First-principles data

intermetallic Mn₃In (P-6m2, no. 187) | GGA-PBE (remark: doubtful; another spin order may be lower) | total magnetic moment per formula unit 4.16 μB
Lu₂InC (lutetium indium carbide) (P6₃/mmc, no. 194) | r²SCAN | magnetic moment 0.00 μB/formula unit
Bi₂AlCrO₆ (bismuth aluminum chromium oxide) (R3, no. 146) | r²SCAN+U | net moment per formula unit 0.00 μB
Ni2PbSb3O8 (Ama2) | PBE+U | total magnetic moment 0.07 μB per formula unit
ZrRhB (zirconium rhodium boride) (P-62m, no. 189) | GGA-PBE | total spin moment 0.00 μB per formula unit
ZrCrTa₂C₄ (zirconium chromium tantalum carbide) (C2/m, no. 12) | r²SCAN+rVV10 (remark: another spin order may be lower) | net moment per formula unit 2.4 μB
AgPdCrO₄ (silver palladium chromium oxide) (Pnma, no. 62) | r²SCAN+U | net magnetic moment 0.00 μB per formula unit
Na4Cr3NiO8 (P2/m) | PBE+U (remark: another spin order may be lower) | total spin moment 10.00 μB per formula unit
Ti₃O₂F₅ (Immm, no. 71) | r²SCAN | magnetic moment 0.00 μB per formula unit
FeCoCl3I (P1) | HSE (remark: another spin order may be lower) | total magnetic moment per formula unit 7.00 μB
Ba₂BiF (barium bismuth fluoride) (P4/nmm, no. 129) | r²SCAN | total magnetic moment 0.00 μB/formula unit
intermetallic Mg₅PrY₂ (Fmmm, no. 69) | GGA-PBEsol (remark: another spin order may be lower) | total magnetic moment 2.34 μB/formula unit
KBaSrLaTi₄O₁₂ (Pmm2, no. 25) | HSE | total magnetic moment 0.00 μB/formula unit
SmCuP₂ (samarium copper phosphide) (I4/mmm, no. 139) | r²SCAN (remark: 4f moments left out) | magnetic moment 0.00 μB per formula unit
intermetallic Pt₃Sn (P6₃/mmc, no. 194) | r²SCAN | magnetic moment 0.00 μB/formula unit
Mo₂SiO₇ (P1, no. 1) | r²SCAN+rVV10 (remark: the magnetic order is undecided) | magnetic moment 0.38 μB/formula unit